- CuSc2B4O10 (P21/c): r²SCAN single-axis rms displacement u_rms (Cu, 298 K) 0.066 angstrom, single-axis rms displacement u_rms (Sc, 298 K) 0.063 angstrom, single-axis rms displacement u_rms (B, 298 K) 0.059 angstrom, single-axis rms displacement u_rms (O, 298 K) 0.065 angstrom
- monoclinic Cu2AgSbO4 (P2/c): r2SCAN+rVV10 crystallographic density Dx 6.66 g/cm³, E_hull (compound itself excluded from the hull) 122 meV per atom, cohesive energy (E_coh) 4.08 eV per atom
- rhombohedral Ga2IrBa2 (R-3m): r2SCAN+rVV10 quadrupole asymmetry parameter for barium 0.00, principal component of the electric field gradient at the gallium site 9.53 ×10²¹ V/m², quadrupole asymmetry parameter for gallium 0.00
- tetragonal Al4Co (I4/mmm): HSE06 near-Fermi-level density of states (DOS, window half-width ≈ 0.2 eV) 0.306 states/eV per atom
- La4CoCl5 (C2/m): r2SCAN+rVV10 principal component of the electric field gradient at the cobalt site 24.9 ×10²¹ V/m², quadrupole asymmetry parameter for cobalt 0.06, magnitude of the Co quadrupole coupling constant 253 MHz, highest Co NQR frequency 54.2 MHz
- cubic Cu4MgY (F-43m): r²SCAN (remark: without LO-TO splitting) ω_max(Γ) 256 cm⁻¹
- triclinic CuLiKBr4 (P-1): r2SCAN+rVV10 E(VB) − E(VB−1) in the spin channel of the valence-band maximum 0.00 eV
- Nb(110) on Al2O3(01−12) (corundum structure): r2SCAN+rVV10 (remark: this method failed a lab check: a work of adhesion's change between two substrates) work of separation (WoS) 1.92 J/m2, Wad (capped at 2γ_metal) 1.92 J/m2, contact angle 103 degrees
- monoclinic NbMn2Se6 (C2/m), (40-1)-oriented surface, Se (out of MnSe) termination above Mn (out of MnSe) and Se: r2SCAN+rVV10 sphere-integrated magnetisation of the outermost manganese atoms 3.57 Bohr magnetons, sphere-integrated magnetisation of the outermost niobium atoms 0.18 Bohr magnetons
- rhombohedral barium titanate, V(Ba) defect: r2SCAN with HSE06 band edges number of unpaired electrons (q = +2) 0.00, number of unpaired electrons (q = +1) 1, number of unpaired electrons (q = 0) 0.00, number of unpaired electrons (q = -2) 0.00
- Y2Si2O7(110) on top of tetragonal BaTiO3(100): r2SCAN+rVV10 work of interfacial separation 1.47 J/m2, shortest film–substrate distance 2.01 angstrom, interface dipole potential step ΔV -0.408 eV
- tetragonal Nb5Ge3, (213)-oriented surface: r²SCAN E_surf 2.0 J/m2
- monoclinic FeMgF4 (C2/c), (001)-oriented surface, 7.1 Å thick layer: PBEsol+DMFT largest long-lived d-shell local moment in the paramagnetic state 3.924 Bohr magnetons, largest instantaneous d-shell magnetic moment 3.934 Bohr magnetons
- trigonal Mg2BaP2 (P-3m1): r2SCAN+rVV10 bulk elastic modulus 56 GPa
- monoclinic Cs2RbFeC6N6 (P21/c): r²SCAN 46 component of the elastic stiffness tensor in Voigt notation -1.2 GPa
- tetragonal MgScY (I4mm): r²SCAN ρλ along the worst axis 23.6 ×10⁻¹⁶ Ω m², transport spin polarization -13 %
- SrAgPuCl6 (P-31c): r2SCAN+U formation energy -2.1 eV per atom
- tetragonal Sn3IrY (I4mm), 193Ir Mössbauer spectrum: r²SCAN Ir isomer shift relative to Ir metal -0.44 mm/s
- ScNi2Ga on AlSb(110): r2SCAN with HSE06 band edges (remark: this method failed its lab check) electron injection barrier 0.54 eV, hole injection barrier 1.03 eV
- IrPt6Zn (C2/m): r²SCAN DOS(EF) 1.19 per eV per atom
- orthorhombic BiSn2Ba2 (Cmmm): r2SCAN+rVV10 intermediate principal plasma energy normalized to the largest 0.99, flat-surface solar absorptance 54 %, daylight transmittance at a film thickness of 10 nm 29 %, −ε1/ε2 at 1550 nm 0.00, R(1550 nm) 51 %, reflectance difference between polarizations at 1550 nm 16 points
- a-Ge10As32S58: r2SCAN+rVV10 (remark: a learned potential made the glass) mass density ρm 3.05 g/cm³
- CuNb2O6 (Pbcn), (100) surface, ending in half a plane of Cu over O: r²SCAN E_surf 0.8 J/m2
- cubic InNi6O8 (Fm-3m): LDA net magnetic moment μ 0.0 Bohr magnetons per atom
- cubic Cu6CaO8 (Fm-3m): HSE06 highest Cu on-site moment magnitude within atom-centered spheres 0.68 Bohr magnetons
- monoclinic Pt2Ca3P4 (C2/m): r²SCAN density of states at the Fermi level with spin-orbit coupling 0.34 per eV per atom, SOC-corrected cohesive energy 4.50 eV per atom
- RbF(100)/Ge(100) heterostructure, coincidence cell 2: r2SCAN+rVV10 with HSE06 band edges barrier height for holes going from RbF to Ge -4.92 eV, barrier height for electrons going from Ge to RbF 2.15 eV
- orthorhombic Pt6CoMgO12 (Pmmm): r2SCAN+U net magnetic moment μ 0.0 Bohr magnetons per atom
- trigonal Sn4HfS4Se6 (P3m1), biaxially strained by -1% in the (0001) plane: LDA mean atomic volume 23 Å3/atom
- trigonal RhTl2LiBr6 (P-3m1): r2SCAN+rVV10 shifted to the HSE06 gap computed energy difference ΔE (absorption onset minus band gap) 0.22 eV, direct absorption edge (α = 10 μm⁻¹) 3.62 eV, α at 589 nm (direct transitions only) 0.00 per μm, photovoltaic efficiency limit of a 0.5 μm film from direct optical transitions 5.9 %
- a-Hf16.67Si16.67O66.67, Gd(Hf) defect, site-to-site average: HSE06 (remark: this method missed its lab check; a learned potential made the glass; only 3 of 6 sites gave a value) vertical (Franck–Condon) -1 → 0 transition level above the VBM 0.08 eV, vertical trap depth below the conduction band edge for q = -1 → 0 5.87 eV
- orthorhombic niobium dioxyfluoride (Ima2): r²SCAN average Bader charge of Nb 2.96 e, average Bader charge of O -1.10 e, average Bader charge of F -0.75 e